At the r2SCAN+rVV10 level, LaAgTe2 (space group P-421m) shows a magnetic moment of 0.00 Bohr magnetons per atom.

According to r2SCAN meta-GGA, CaOs2P2 (space group I4/mmm) has a magnetic moment of 0.00 Bohr magnetons per atom.

At the r2SCAN meta-GGA level, RbAgBi2O4 (space group C2/m) shows a magnetic moment of 0.00 Bohr magnetons per atom.

At the DFT (PBE) level, K2CrCl4 (potassium tetrachlorochromate(II)) (space group Cmce) shows a magnetic moment of 0.57 Bohr magnetons per atom.

According to r2SCAN meta-GGA, PtTe (space group R-3m) has a magnetic moment of 0.00 Bohr magnetons per atom.

According to r2SCAN meta-GGA, LaGe (space group Cmcm) has a magnetic moment of 0.00 Bohr magnetons per atom.

At the r2SCAN+rVV10 level, LuSCl (space group Pbcn) shows a magnetic moment of 0.00 Bohr magnetons per atom.

According to r2SCAN meta-GGA, BaZnO2 (space group P63/mmc) has a magnetic moment of 0.00 Bohr magnetons per atom.

According to r2SCAN meta-GGA, Ti2Ga (space group P63/mmc) has a magnetic moment of 0.25 Bohr magnetons per atom.

At the r2SCAN meta-GGA level, ZnBe5N4 (space group P3m1) shows a magnetic moment of 0.00 Bohr magnetons per atom.

According to vdW-DF3-opt2, Pb2TeI2 (space group P3m1) has a magnetic moment of 0.00 Bohr magnetons per atom.

According to r2SCAN+D4, IClO4 (space group C2/c) has a magnetic moment of 0.00 Bohr magnetons per atom.

According to DFT (PBEsol), LiCa2Pd3 (space group R-3m) has a magnetic moment of 0.00 Bohr magnetons per atom.

According to r2SCAN+U, CoMn2F6 (space group P-1) has a magnetic moment of 1.11 Bohr magnetons per atom.

According to r2SCAN+U+rVV10, MgMnBr4 (space group R-3m) (remark: the magnetic order is undecided) has a magnetic moment of 0.83 Bohr magnetons per atom.

According to r2SCAN meta-GGA, TaReC2 (space group P-6m2) has a magnetic moment of 0.00 Bohr magnetons per atom.